Simulation summary

formula & space group & case & functional & remark & result \\
\hline
trigonal KPbSbBr6 & P-31c & - & r2SCAN+rVV10 & - & NN Sb–Br separation 2.82 angstrom; NN Pb–Br separation 3.02 angstrom; NN K–Br separation 3.24 angstrom \\
orthorhombic Ba2Au3Ge5 & Ibam & - & r²SCAN & - & Ba 5d projected DOS at the Fermi level (states/eV per Ba atom) 0.26; Au 5d projected DOS at the Fermi level (states/eV per Au atom) 0.098; Ge 4s projected DOS at the Fermi level (states/eV per Ge atom) 0.047; Ge 4p projected DOS at the Fermi level (states/eV per Ge atom) 0.34 \\
junction between NaSb0.5Nb0.5O3 and LaGaO3, (001) orientation, at the in-plane lattice constant of LaGaO3 & - & - & a dielectric-dependent hybrid + SOC & - & valence-band edge of the first layer above that of the second layer -0.367 eV; calculated band gap Eg of the first layer 4.763 eV; calculated band gap Eg of the second layer 5.822 eV \\
Mg2ScN2H & R3m & - & r²SCAN & - & formation energy from the elements -1.2 eV atom⁻¹ \\
orthorhombic TlY6S4 & Cmcm & - & r²SCAN & - & G 44 GPa; Young's modulus 111 GPa \\
hexagonal Sc2Pb & P6_3/mmc & on the lattice of Sc2Sn & HSE & - & lowest q = 0 optical phonon frequency ν_opt (minus sign if imaginary) -27.14 1/cm \\
Sr2SO3 & C2 & - & the learned potential PET-MAD, at its own relaxed structure and not DFT's & - & volume after relaxation with a machine learning potential 18.04 Å^3/atom; MLFF-predicted E_form after MLFF relaxation -2.474 eV atom⁻¹; machine-learned force field energy above the hull of competing phases at MLFF-optimised geometries 155 meV per atom \\
cubic TiW7 & Im-3m & - & HSE & - & DOS near EF (about ±0.4 eV) 0.359 states/eV per atom \\
triclinic Bi2CrPaO6 & P1 & - & r2SCAN+U & - & electron DOS effective mass 5.9 m_0; NC (300 K) 3.6e+20 cm⁻³; energy separation to the next conduction band of the same spin 0.04 eV; effective mass (holes) 3.5 m_0; m*_DOS,h 9.2 m_0; effective density of states in the valence band at 300 K 7e+20 cm⁻³ \\
Li2CdZnF6 & R3 & - & r²SCAN & - & electric field gradient (EFG) Vzz at cadmium nuclei 4.49 ×10²¹ V/m²; (Vxx − Vyy)/Vzz at the Cd site 0.00; electric field gradient (EFG) Vzz at zinc nuclei 1.16 ×10²¹ V/m²; (Vxx − Vyy)/Vzz at the Zn site 0.00; Zn quadrupolar coupling magnitude 3.42 MHz; position of the highest-frequency peak in the zinc NQR spectrum 1.03 MHz \\
PbBeZn2Te4 & P3m1 & - & HSE12 & - & calculated Eg^dir 1.986 eV; hole effective mass (harmonic mean over directions) 0.362 m_0; optical transition energy (median) 4.929 eV \\
InAlSe3 & Cmc21 & - & r2SCAN+rVV10 & - & 11 component of the elastic stiffness tensor in Voigt notation 97.6 GPa; 12 component of the elastic stiffness tensor in Voigt notation 18.5 GPa; 13 component of the elastic stiffness tensor in Voigt notation 26.8 GPa; 22 component of the elastic stiffness tensor in Voigt notation 35.8 GPa; 23 component of the elastic stiffness tensor in Voigt notation 10.7 GPa; 33 component of the elastic stiffness tensor in Voigt notation 107 GPa \\
monoclinic Ba6TeSe2S3 & C2/m & (100) surface, top layer BaSeS, then Ba, from the bulk band edges & HSE & - & surface EA 2.0 eV \\
Ca2Pd2Pt2As3 & I-4m2 & - & r²SCAN & - & formation energy from the elements -0.9 eV atom⁻¹ \\
MnAl2Si & P63/mmc & - & HSE & - & calculated band gap 0.0 eV \\
orthorhombic Sc8MnAl2 & Immm & - & r²SCAN & - & formation energy from the elements -0.2 eV atom⁻¹ \\
orthorhombic LaPd2Ge & Pnma & - & r²SCAN & - & 44 component of the elastic stiffness tensor in Voigt notation 19.0 GPa; 55 component of the elastic stiffness tensor in Voigt notation 42.6 GPa; 66 component of the elastic stiffness tensor in Voigt notation 29.1 GPa \\
orthorhombic CdGaON & Pca2_1 & - & r²SCAN & - & G 53.2 GPa; Young's modulus 143 GPa; negative ratio of transverse to axial strain 0.34; calculated density 6.56 g/cm3; hydrostatic bulk modulus 148 GPa; universal elastic anisotropy index 0.18 \\
LaCO & C2/m & (001) surface, ending in O over La, from the bulk band edges & r²SCAN & - & surface EA 2.0 eV \\
hexagonal SmPdZn & P-62m & - & r²SCAN & 4f moments left out & net magnetic moment μ 0.0 μ_B/atom \\
orthorhombic CaAg2Ga5 & Immm & - & r²SCAN & - & Ca 3d projected DOS at the Fermi level (states/eV per Ca atom) 0.18; Ag 4d projected DOS at the Fermi level (states/eV per Ag atom) 0.054; Ga 4s projected DOS at the Fermi level (states/eV per Ga atom) 0.058; Ga 4p projected DOS at the Fermi level (states/eV per Ga atom) 0.25 \\
orthorhombic Sr3SiO & Pnma & N at the O position (N_O) & HSE & - & (0/-) CTL above the VBM 0.00 eV; (0/-) CTL below the CBM 0.70 eV \\
cubic ScCdPd4 & F-43m & - & HSE & - & lowest q = 0 optical phonon frequency ν_opt (minus sign if imaginary) -60.87 1/cm \\
triclinic C14H18CdO12S2 & P-1 & holes in the valence band & HSE06 + SOC & The holes are so heavy that they may hop rather than move in bands, which the calculation assumes & Seebeck coefficient S at T = 300 K and doping concentration 1e+18 cm⁻³ 674 μV/K; Seebeck coefficient S at T = 300 K and doping concentration 1e+19 cm⁻³ 476 μV/K; Seebeck coefficient S at T = 300 K and doping concentration 1e+20 cm⁻³ 280 μV/K; Seebeck coefficient S at T = 300 K and doping concentration 1e+21 cm⁻³ 101 μV/K \\